When Mg2GaGe in P21/m is calculated with r²SCAN+rVV10, the DOS within ~0.4 eV of EF is 0.208 states/eV per atom.
When Hf6C3N2O in C2/m is calculated with r²SCAN, the DOS within ~0.4 eV of EF is 0.224 states/eV per atom.
When a neutral vacancy on the In sublattice (V(In)) in Sc3InO in Pm-3m (35-atom cell) is calculated with PBEsol, the DOS within ~0.4 eV of EF is 0.719 states/eV per atom.
We ran HSE06 on a substitutional C impurity at the B site (C(B)) in Zr3InB in Pm-3m (12.5% C) and found that its DOS within ~0.4 eV of EF is 0.424 states/eV per atom.
When ZrSn2 in I41/amd is calculated with MS-PBEl, the DOS within ~0.4 eV of EF is 0.416 states/eV per atom.
When KAu3Sn3 in Pmmn is calculated with vdW-DF-C09, the DOS within ~0.4 eV of EF is 0.334 states/eV per atom.
When UCo2Ni2In in Pm is calculated with v2-sregTM, the DOS within ~0.4 eV of EF is 1.142 states/eV per atom.
We ran HSE06 on a substitutional Mn impurity at the Ir site (Mn(Ir)) in V6IrNi in Pm-3 (1 in 4) and found that its DOS within ~0.4 eV of EF is 0.631 states/eV per atom.
We ran SG4 on YRuPbSi in P21/m and found that its DOS within ~0.4 eV of EF is 0.381 states/eV per atom.
We ran HSEsol on Ca4RhPd3 in P4/mmm and found that its DOS within ~0.4 eV of EF is 0.313 states/eV per atom.
We ran PBEsol on VTaSe4 in P2/c (remark: doubtful: the cells may be in different spin or electronic states, so their differences needn't come from the stated change) and found that its DOS within ~0.4 eV of EF is 0.623 states/eV per atom.
We ran PBEsol on Cu4Cd3GeBi4 in P-43m and found that its DOS within ~0.4 eV of EF is 0.347 states/eV per atom.